First-principles data

Task: estimate the HSE06 result for the (11-20) surface of CoPtNi$_{2}$Si$_{5}$ (cobalt platinum nickel silicide) in P3m1 (t$_{film}$ = 5.6 Å).
Answer: work function 4.69 eV